DFT results

1. Ni₂PdGe₂ in I4/mmm, no. 139: DFT-r2SCAN net magnetic moment 0.00 μB per formula unit
2. Ti₂CoRuPt₂Al₂ in C222, no. 21: TM (remark: another spin order may be lower) net magnetic moment 1.37 μB per formula unit
3. ZrCo₂In in Immm, no. 71: DFT-HSE06 (remark: another spin order may be lower) net magnetic moment 3.21 μB per formula unit
4. La₂Cr₂B₃ in C2/m, no. 12: DFT-r2SCAN net magnetic moment 0.00 μB per formula unit
5. EuRhSi in P4/nmm, no. 129: r2SCAN+SOC (remark: other calculations of this phase find no net moment) net magnetic moment 7.25 μB per formula unit
6. NbW₃Co₈ in P4̄m2, no. 115: DFT-HSE06 (remark: another spin order may be lower) net magnetic moment 17.59 μB per formula unit
7. HAsO₃ (metaarsenic acid) in P1̄, no. 2: r2SCAN+rVV10 net magnetic moment 0.00 μB per formula unit
8. Ni₂Ga₃Sb₂ in R3̄m, no. 166: DFT-PBE net magnetic moment 0.00 μB per formula unit
9. CaCoAgSi₂ in I4̄m2, no. 119: WC (remark: another spin order may be lower) net magnetic moment 0.89 μB per formula unit
10. ZrPd2Zn in Pmmn: DFT-r2SCAN net magnetic moment 0.00 μB per formula unit
11. TbPd₂PtSi in P4mm, no. 99: DFT-r2SCAN (remark: 4f moments left out) net magnetic moment 0.00 μB per formula unit
12. Na3AcPu2S6 in C2/m: DFT-r2SCAN net magnetic moment 0.00 μB per formula unit